Compound; Space group; Method; Result
Cr₂Pt₉Au; P4/mmm; r2SCAN meta-GGA; "field gradient Vzz (Cr) 0.62 ×10²¹ V/m²; field gradient's asymmetry (Cr) 0.00; quadrupole coupling size (Cr) 2.24 MHz; highest NQR line (Cr) 1.12 MHz"
SrScAs; I4/mmm; r2SCAN+rVV10; "interband ε2 (3 eV) 11; interband ε2 (5 eV) 8.8"
Rb₃Na₂InF₉; P3̄m1; r2SCAN meta-GGA; "nearest neighbours (In–F) 2.07 Å; nearest neighbours (Na–F) 2.20 Å; nearest neighbours (Rb–F) 3.03 Å"
Rb₂RaU₂O₇; I4/mmm; HSE06 hybrid DFT; sizes of the largest moments within atomic spheres (U) 0.83 μB